Computed values

Hf2(CN2)N2 in P-3m1, hafnium self-interstitial (Hf_i), reservoirs: phases into which the host would decompose
functional: r²SCAN with HSE06 band edges
formation energy with Fermi level at valence band top (charge -2): 13.03 eV
formation energy with Fermi level at valence band top (charge -3): 16.50 eV
formation energy with Fermi level at valence band top (charge -4): 20.78 eV

zinc-blende InP in F-43m, Mg on In's site, in the growth that favours it most
functional: r²SCAN+rVV10 with HSE06 band edges
formation energy with Fermi level at valence band top (charge 0): 1.18 eV
formation energy with Fermi level at valence band top (charge -1): 1.23 eV

InAl2P3 in Cc, phosphorus self-interstitial (P_i), growth conditions giving the lowest defect formation energy
functional: r²SCAN with HSE06 band edges
remark: further charges may be stable
formation energy with Fermi level at valence band top (charge +3): 2.13 eV
formation energy with Fermi level at valence band top (charge +2): 2.33 eV
formation energy with Fermi level at valence band top (charge +1): 2.21 eV
formation energy with Fermi level at valence band top (charge 0): 3.31 eV
formation energy with Fermi level at valence band top (charge -1): 4.60 eV
formation energy with Fermi level at valence band top (charge -2): 7.65 eV

ordered Mg0.5Hg0.5Te in I-42d, tellurium vacancy (V_Te), growth conditions giving the lowest defect formation energy
functional: r²SCAN+rVV10 with HSE06 band edges
formation energy with Fermi level at valence band top (charge +2): 0.45 eV
formation energy with Fermi level at valence band top (charge 0): 1.79 eV

zinc blende CdS, cadmium self-interstitial (Cd_i), growth conditions giving the lowest defect formation energy
functional: r²SCAN with HSE06 band edges
remark: further charges may be stable
formation energy with Fermi level at valence band top (charge +2): -1.51 eV
formation energy with Fermi level at valence band top (charge +1): 0.49 eV
formation energy with Fermi level at valence band top (charge 0): 2.57 eV

Cu2CdSnSe3S in Cm, Mg on Cu's site, in the growth that favours it most
functional: r²SCAN with HSE06 band edges
formation energy with Fermi level at valence band top (charge +1): 0.03 eV
formation energy with Fermi level at valence band top (charge 0): 0.76 eV

ordered Mg0.25Hg0.75Se in P-43m, lithium atom occupying a magnesium lattice site (Li_Mg), growth conditions giving the lowest defect formation energy
functional: r²SCAN+rVV10 with HSE06 band edges
remark: further charges may be stable
formation energy with Fermi level at valence band top (charge +1): 0.68 eV
formation energy with Fermi level at valence band top (charge -1): 0.82 eV

beta-In2S3, antisite indium on the sulfur sublattice (In_S), 16h site at (0, 0.01, 0.08), under the most favorable growth conditions for the defect
functional: r²SCAN with HSE06 band edges
remark: further charges may be stable
formation energy with Fermi level at valence band top (charge +3): -3.60 eV
formation energy with Fermi level at valence band top (charge +2): -1.89 eV
formation energy with Fermi level at valence band top (charge +1): -0.09 eV
formation energy with Fermi level at valence band top (charge 0): 1.76 eV

PbTi2O6 in C2/m, hydrogen interstitial defect (H_i), reservoirs: phases into which the host would decompose
functional: r²SCAN with HSE06 band edges
formation energy with Fermi level at valence band top (charge +1): -1.74 eV
formation energy with Fermi level at valence band top (charge 0): 0.48 eV

Ba2AsSe3Br in Pnma, lanthanum atom occupying a barium lattice site (La_Ba), growth environment most conducive to this defect, lattice site 4c (0.16, 0.25, 0.69)
functional: r²SCAN+rVV10 with HSE06 band edges
formation energy with Fermi level at valence band top (charge +1): -0.53 eV
formation energy with Fermi level at valence band top (charge -1): 3.35 eV

SnGe3O8 in Immm, Sb on Ge's site, site 4f at 0.25 0.5 0, in the growth that favours it most
functional: r²SCAN with HSE06 band edges
remark: further charges may be stable
formation energy with Fermi level at valence band top (charge +1): -2.46 eV
formation energy with Fermi level at valence band top (charge 0): 0.80 eV

Zn3(AsO4)2 in P21/c, Zn vacancy, site 4e at 0.02 0.14 0.61, in the growth that favours it most
functional: r²SCAN with HSE06 band edges
formation energy with Fermi level at valence band top (charge +2): 1.62 eV
formation energy with Fermi level at valence band top (charge +1): 2.95 eV
formation energy with Fermi level at valence band top (charge 0): 3.92 eV
formation energy with Fermi level at valence band top (charge -1): 5.17 eV
formation energy with Fermi level at valence band top (charge -2): 7.05 eV

stannite-type Cu2HgSiTe4, antisite mercury on the copper sublattice (Hg_Cu), growth conditions giving the lowest defect formation energy
functional: r²SCAN+rVV10 with HSE06 band edges
formation energy with Fermi level at valence band top (charge +1): 0.07 eV
formation energy with Fermi level at valence band top (charge 0): 0.91 eV

Sb2S6O21 in P-1, tellurium atom occupying an antimony lattice site (Te_Sb), 2i site, fractional coordinates 0.24, 0.08, 0.74, growth regime where this defect forms most readily
functional: r²SCAN+rVV10 with HSE06 band edges
formation energy with Fermi level at valence band top (charge +1): -1.90 eV
formation energy with Fermi level at valence band top (charge 0): 1.24 eV
formation energy with Fermi level at valence band top (charge -1): 4.47 eV

4H-SiC in P63mc, interstitial Pt, in the growth that favours it most
functional: r²SCAN with HSE06 band edges
remark: further charges may be stable
formation energy with Fermi level at valence band top (charge +4): 8.29 eV
formation energy with Fermi level at valence band top (charge +3): 8.33 eV
formation energy with Fermi level at valence band top (charge +2): 7.33 eV
formation energy with Fermi level at valence band top (charge +1): 8.16 eV
formation energy with Fermi level at valence band top (charge 0): 9.70 eV

AgIn(SO4)2 in C2/m, In on Ag's site, in the growth that favours it most
functional: r²SCAN with HSE06 band edges
remark: further charges may be stable
formation energy with Fermi level at valence band top (charge 0): 3.20 eV

AgCd2InS4 in I-42m, antisite cadmium on the silver sublattice (Cd_Ag), growth conditions giving the lowest defect formation energy
functional: r²SCAN+rVV10 with HSE06 band edges
formation energy with Fermi level at valence band top (charge +1): -0.79 eV
formation energy with Fermi level at valence band top (charge 0): 0.95 eV

LaCuOS in P4/nmm, copper vacancy (V_Cu), growth conditions giving the lowest defect formation energy
functional: r²SCAN with HSE06 band edges
formation energy with Fermi level at valence band top (charge 0): 0.65 eV
formation energy with Fermi level at valence band top (charge -1): 0.69 eV

BiIn3Te6 in P21/m, tellurium self-interstitial (Te_i), growth conditions giving the lowest defect formation energy
functional: r²SCAN+rVV10 with HSE06 band edges
remark: further charges may be stable
formation energy with Fermi level at valence band top (charge 0): 0.65 eV
formation energy with Fermi level at valence band top (charge -2): 1.56 eV

inverse spinel Zn2SnO4 in Imma, oxygen vacancy (V_O), 8h site at (0, 0.02, 0.23), under the most favorable growth conditions for the defect
functional: r²SCAN with HSE06 band edges
remark: further charges may be stable
formation energy with Fermi level at valence band top (charge +2): -2.58 eV
formation energy with Fermi level at valence band top (charge +1): -0.64 eV
formation energy with Fermi level at valence band top (charge 0): 1.42 eV

CuAlSnSe4 in I-4, Cu vacancy, in the growth that favours it most
functional: r²SCAN+rVV10 with HSE06 band edges
formation energy with Fermi level at valence band top (charge 0): 0.97 eV
formation energy with Fermi level at valence band top (charge -1): 1.04 eV

Ba3InSe4Br in I4/mcm, vanadium atom occupying an indium lattice site, growth conditions giving the lowest defect formation energy
functional: r²SCAN+rVV10 with HSE06 band edges
formation energy with Fermi level at valence band top (charge +2): -1.76 eV
formation energy with Fermi level at valence band top (charge +1): -0.96 eV
formation energy with Fermi level at valence band top (charge 0): 0.54 eV
formation energy with Fermi level at valence band top (charge -1): 2.68 eV
formation energy with Fermi level at valence band top (charge -2): 6.02 eV
formation energy with Fermi level at valence band top (charge -3): 9.59 eV

anatase (TiO2), nitrogen interstitial defect (N_i), growth conditions giving the lowest defect formation energy
functional: r²SCAN with HSE06 band edges
formation energy with Fermi level at valence band top (charge +4): -2.44 eV
formation energy with Fermi level at valence band top (charge 0): 5.32 eV
formation energy with Fermi level at valence band top (charge -1): 7.33 eV
formation energy with Fermi level at valence band top (charge -3): 15.10 eV

NaZnPO4 in P21/c, sodium vacancy (V_Na), growth conditions giving the lowest defect formation energy
functional: r²SCAN with HSE06 band edges
remark: further charges may be stable
formation energy with Fermi level at valence band top (charge 0): 1.39 eV
formation energy with Fermi level at valence band top (charge -1): 3.18 eV